DFT results

Q: What does r²SCAN+rVV10 give for Pt2SnGeTe2 (No. 2)?
A: The conventional cell volume is 272.4 Å³ and the number of atoms in the cell is 12.

Task: estimate the rVV10 result for CdBiSbF8 (Cm).
Answer: conventional cell volume 342.4 Å³, number of atoms in the cell 22 and volume per atom 15.57 Å³

Q: What does r²SCAN+D3(BJ) give for C4H6O2 (Fdd2) (remark: doubtful)?
A: The conventional cell volume is 864.6 Å³ and the number of formula units Z is 8.

Q: What does HSE12s give for ZrTi3C2S2 (P3m1)?
A: The conventional cell volume is 103.2 Å³, the number of formula units Z is 1 and the volume per atom is 12.90 Å³.

Q: What does r²SCAN+rVV10 give for TiPtSi (No. 216)?
A: The conventional cell volume (Z = 4) is 200.6 Å³.

Q: What does PET-OMat-S (machine-learned potential) give for Nb3Ru6MnFe2 (No. 71)?
A: The conventional cell volume (Z = 2) is 357.1 Å³.

Task: estimate the r2SCAN result for Sr2Fe3NiAs4 (No. 2).
Answer: conventional cell volume 390.0 Å³ and number of formula units Z 2

Q: What does MACE-MPA-0+D3(BJ) (machine-learned potential) give for BiInS3 (No. 36)?
A: The conventional cell volume (Z = 4) is 533.5 Å³.

Q: What does HSE06 give for BaTa7O9 (P4/mmm)?
A: The conventional cell volume (Z = 1) is 216.8 Å³.

Task: estimate the r2SCAN result for Rb6ZnO4 (No. 186).
Answer: conventional cell volume 467.1 Å³ and number of formula units Z 2

Task: estimate the r2SCAN result for LiF (No. 123).
Answer: conventional cell volume (78 atoms) 984.4 Å³ and volume per atom 12.62 Å³

Q: What does MACE-MPA-0 (machine-learned potential) give for β-Ga2O3 (C2/m)?
A: The conventional cell volume is 218.6 Å³ and the number of formula units Z is 4.

Task: estimate the r2SCAN result for shandite-type Rh3Sn2S2.
Answer: conventional cell volume (hexagonal axes) 373.4 Å³ and number of formula units Z 3

Q: What does SevenNet-0 (machine-learned potential) give for NiAs-type TiS?
A: The conventional cell volume (4 atoms) is 59.65 Å³.

Task: estimate the PET-OMat-S (machine-learned potential) result for GeSi7 (No. 6).
Answer: conventional cell volume 166.1 Å³ and number of atoms in the cell 8

Task: estimate the r2SCAN result for Zr2AgAl (No. 139).
Answer: conventional cell volume 156.5 Å³ and number of formula units Z 2